According to r2SCAN, Hf<sub>2</sub>Mo (space group P4/mmm, tetragonal) has a cell volume (Z = 2) of 117.5 Å³.
At the r2SCAN+U level, Mo<sub>7</sub>O(P<sub>2</sub>O<sub>7</sub>)<sub>6</sub> (space group Amm2, orthorhombic) shows a cell volume (Z = 2) of 1705 Å³ and a volume per atom of 13.75 Å³.
According to optB88-vdW, GST-124 (space group I-4m2, tetragonal) has a cell volume (14 atoms) of 470.0 Å³.
According to r2SCAN, Mn<sub>3</sub>Pd<sub>4</sub>Te<sub>4</sub> (space group P-43m, cubic) has a cell volume of 242.4 Å³ and a number of formula units Z of 1.
According to HSE06, Pb<sub>2</sub>AlNbO<sub>6</sub> (space group Fm-3m, cubic) has a cell volume (Z = 4) of 479.5 Å³.
According to r2SCAN+rVV10, BiGaTe<sub>3</sub> (space group Cmc2<sub>1</sub>, orthorhombic) has a cell volume of 694.8 Å³ and a number of formula units Z of 4.
According to MACE-MPA-0 (machine-learned potential), MgZnO2 (space group P3m1) has a cell volume of 98.19 Å³ and a number of formula units Z of 2.
According to HSE06, Pt<sub>2</sub>Cu<sub>5</sub>Ni (space group I4/mmm, tetragonal) (remark: doubtful: a missing or small moment may come from starting with too little spin, or none) has a cell volume (Z = 2) of 201.9 Å³.
According to HSE06, LaInSe<sub>2</sub> (space group Pmn2<sub>1</sub>, orthorhombic) has a cell volume of 215.1 Å³ and a number of atoms in the cell of 8.
At the MACE-MPA-0 (machine-learned potential) level, CrPdPt2 (space group P4/mmm) shows a cell volume (Z = 1) of 60.28 Å³.
At the r2SCAN level, rhombohedral TiAlO3 (space group R32) shows a cell volume (hexagonal axes, Z = 6) of 285.0 Å³ and a volume per atom of 9.500 Å³.
At the LDA level, TiMoS<sub>4</sub> (space group Pm, monoclinic) shows a cell volume (Z = 1) of 101.2 Å³.
According to HSE06, La<sub>4</sub>PdAg<sub>3</sub> (space group Pmm2, orthorhombic) has a cell volume (8 atoms) of 227.3 Å³ and a volume per atom of 28.41 Å³.
At the r2SCAN level, Pd<sub>3</sub>Hg (space group Cmmm, orthorhombic) shows a cell volume of 129.3 Å³, a number of formula units Z of 2 and a volume per atom of 16.16 Å³.
According to PET-OMat-S (machine-learned potential), YTaN<sub>2</sub> (space group R-3m, rhombohedral) has a cell volume (hexagonal axes) of 147.4 Å³ and a number of atoms in the cell of 12.
At the SG4 level, La<sub>4</sub>In<sub>4</sub>SeS (space group C2/m, monoclinic) shows a cell volume of 545.7 Å³ and a number of atoms in the cell of 20.